Simulation summary

crystal & symmetry & theory & result \\
\hline
CaMnO$_3$ & R$\bar{3}$ & r²SCAN+U with independent particles and r²SCAN+U's gap & Abbe number 5.3; difference in optical absorption threshold between polarizations 0.00 eV; ε$_∞$ (IPA) 5.61; linear absorption coefficient at a wavelength of 589 nm 0.00 per μm; maximum theoretical power conversion efficiency (PCE) of a solar absorber layer 50 nm thick 5.9 % \\
La$_2$Ir$_3$PdAl$_4$ & P$\bar{4}$m2 & DFT-r2SCAN & ΔH$_f$ -0.94 eV/atom \\
La2MgMoO6 & P-1 & r²SCAN+U & shear modulus of elasticity 65.5 GPa; elastic modulus (E) 172 GPa; Poisson coefficient 0.31; mass per unit volume 6.47 g/cm³; incompressibility K 149 GPa; A$_U$ 0.56 \\
Y$_2$NiAs$_2$ & P6$_3$/mmc & DFT-r2SCAN & yttrium 4d density of states at the Fermi energy per eV per yttrium atom 0.35; nickel 3d density of states at the Fermi energy per eV per nickel atom 0.25; arsenic 4s density of states at the Fermi energy per eV per arsenic atom 0.001; arsenic 4p density of states at the Fermi energy per eV per arsenic atom 0.072 \\